Calculated properties

r2SCAN run on monoclinic YMg5Pd6 (No. 10) finished: hyperbolic bandwidth = 0.00 eV, interband ε2 averaged over 800–2500 nm = 29